{"compound": "FeIrO4", "space_group": "Cmmm", "system": "ion: O, by: vacancy, directions: 3", "method": "r2SCAN (on a learned potential's structures, which DFT didn't relax again where its forces were small, with any size correction from that potential's own relaxations)", "3D O vacancy migration barrier [eV]": 1.83}